compound  symmetry  theory  result
TiNb₉  P4/mmm  PBEsol  volume of the conventional unit cell (10 atoms) 173.6 Å³
Rb₂HfBr₄I₂  C2/m  PBEsol  cell volume 654.7 Å³; number of atoms in the cell 18; volume per atom 36.37 Å³